DFT results

| formula | symmetry | case | method | remark | result |
|---|---|---|---|---|---|
| LiUIBr4 | C2/m | - | r2SCAN+U | - | hole effective mass along the c axis 2.9 m₀ |
| BaAl2O4(0001)/OsAl2(101) interface | - | - | r2SCAN+rVV10 | - | ideal work of separation (W_sep) 2.41 J/m²; minimum interfacial distance 1.82 angstrom; interfacial dipole -1.24 eV |
| tetragonal SnTl3Ca4 | P4/mmm | - | r²SCAN | - | Ca 3d projected DOS at the Fermi level (states/eV per Ca atom) 0.28; Tl 6s projected DOS at the Fermi level (states/eV per Tl atom) 0.054; Tl 6p projected DOS at the Fermi level (states/eV per Tl atom) 0.51; Sn 5s projected DOS at the Fermi level (states/eV per Sn atom) 0.051; Sn 5p projected DOS at the Fermi level (states/eV per Sn atom) 0.51 |
| tetragonal PdV2TiN | P4/mmm | - | r²SCAN | - | elastic stiffness constant C11 383 GPa; elastic stiffness constant C12 110 GPa; elastic stiffness constant C13 105 GPa; elastic stiffness constant C33 388 GPa; elastic stiffness constant C44 97.3 GPa; elastic stiffness constant C66 97.5 GPa |
| rhombohedral In3Ca4 | R-3 | - | r²SCAN | - | shear modulus μ 21.8 GPa; modulus of elasticity 54.0 GPa; negative ratio of transverse to axial strain 0.24; density ρ 4.05 g/cm^3; bulk modulus of elasticity 34.7 GPa; elastic anisotropy (universal index) 0.98 |
| monoclinic SnBi2K2S6 | C2/m | - | r2SCAN shifted to the HSE06 gap with spin–orbit coupling | - | calculated absorption threshold measured from the band-gap energy 0.37 eV; absorption threshold for vertical transitions at α = 10 μm⁻¹ 2.66 eV; linear absorption coefficient (direct transitions, 589 nm) 0.17 per μm; maximum theoretical PV efficiency for a 0.5-micrometer-thick absorber (direct absorption only) 15.6 % |
| Li2H6PtO6 | P-3 | -1.5% biaxial strain in the (0001) plane | G0W0+BSE | - | n_BSE(589 nm) 1.824 |
| monoclinic HgNa2Ge2S6 | Cc | - | r²SCAN | - | ΔE_hull 2 meV atom⁻¹; cohesion energy 3.26 eV per atom; density ρ 3.61 g/cm^3; heat of formation with spin-orbit effects included -0.712 eV per atom |
| LaSc3Co | Pm-3m | - | r²SCAN | - | occupation n_3d per Co atom 8.0; occupied Co 3d band centre relative to EF -2.03 eV |
| triclinic HfSnSiGeO7 | P1 | uniaxial [001] strain of -3.6%, laterally clamped | r²SCAN | without LO-TO splitting | ω_max(Γ) 968 1/cm |
| PbY2Br2 | R-3m | - | HSE | - | calculated lowest direct bandgap 0.97 eV; bandgap calculated with spin–orbit coupling (SOC) 0.00 eV |
| gittinsite (ZrCaSi2O7) | - | - | GGA-PBEsol | - | static relative permittivity 11.7 |